First-principles data

PBEsol run on SnO2 [Pbca, orthorhombic] (remark: doubtful) finished: mean electronic dielectric constant ε_∞ = 4.588, zero-frequency electronic refractive index (directional average) = 2.142; vs observed: SnO2 (P42/mnm): refractive index = 2 (mean index); SnO2 (rutile, P42/mnm): electronic permittivity = 4 (directional average)